Computed values

AlB5N6 (P3m1, no. 156) | r²SCAN-L | cell volume: 79.92 Å³ | number of atoms in the cell: 12